DFT results

- monoclinic MgPu2Rb2S6 (C2/m): r²SCAN+rVV10 unit cell volume (Z = 2) 623.3 Å³
- tetragonal CO2 (P42/mnm): r²SCAN+D3(BJ) (remark: doubtful: two programs disagree under rVV10) unit cell volume 83.86 Å³, number of formula units Z 2
- monoclinic PtSiTi (P21/m): DFT-r2SCAN unit cell volume (18 atoms) 266.2 Å³
- Cd5Ga3 (Pmmm): DFT-PBEsol unit cell volume 160.9 Å³, number of atoms in the cell 8
- tetragonal Al2InN4Sc (P-42m): DFT-PBEsol unit cell volume 99.86 Å³, number of formula units Z 1
- tetragonal Hf2LaNaO6 (P4/mmm): DFT-PBEsol unit cell volume 134.1 Å³, number of formula units Z 1
- tetragonal Cu2Sc (I4/mmm): DFT (LDA) unit cell volume (6 atoms) 82.04 Å³
- xenotime YPO4 (I41/amd): DFT-PBE unit cell volume (Z = 4) 294.8 Å³, volume per atom 12.28 Å³
- tetragonal O2PbSn (P4mm): DFT (LDA) unit cell volume 70.51 Å³, number of atoms in the cell 4, volume per atom 17.63 Å³
- orthorhombic AmO3Sc (Pnma): DFT-r2SCAN unit cell volume (Z = 4) 257.0 Å³
- cubic InPt4Sm (F-43m): DFT-r2SCAN unit cell volume 443.0 Å³, number of formula units Z 4
- monoclinic K3O5W (C2/c): r²SCAN+U unit cell volume 658.8 Å³, number of atoms in the cell 36, volume per atom 18.30 Å³
- trigonal ordered TaPtSe2.5Te1.5 (P3m1): rVV10 unit cell volume 298.1 Å³, number of atoms in the cell 12
- MnAlPb (I4mm): HISS (remark: doubtful: it relaxed to a cell whose proportions differ from the given one's by over 8%) unit cell volume (Z = 2) 129.4 Å³
- orthorhombic Fe2Ni (Immm): PET-OMat-S (machine-learned potential) unit cell volume 69.01 Å³, number of formula units Z 2
- rhombohedral AsBi3Ga4 (R3m): DFT-r2SCAN unit cell volume (hexagonal axes, Z = 3) 711.6 Å³, volume per atom 29.65 Å³
- hexagonal IrPTi (P-62m): DFT-HSE06 unit cell volume (9 atoms) 123.6 Å³
- Ca3Ga4Si2 (C2/m): PET-OMat-S (machine-learned potential) unit cell volume (18 atoms) 403.0 Å³, volume per atom 22.39 Å³
- KNa2P (Pmmn): HSEsol unit cell volume 218.6 Å³, number of formula units Z 2
- CdHg3SSe3 (Pm): DFT-HSE06 unit cell volume 228.0 Å³, number of formula units Z 1
- orthorhombic Ge2NiPd (Pmn21): DFT-PBEsol unit cell volume (8 atoms) 116.3 Å³
- Bi2Sb2As3P (Cm): DFT-PBEsol unit cell volume (16 atoms) 410.8 Å³
- hexagonal ordered BiIn0.5Ga0.5O3 (P-6m2): MACE-MPA-0 (machine-learned potential) unit cell volume (10 atoms) 147.3 Å³
- GaGeO3 (R-3): DFT-r2SCAN unit cell volume (hexagonal axes) 291.3 Å³, number of formula units Z 6, volume per atom 9.710 Å³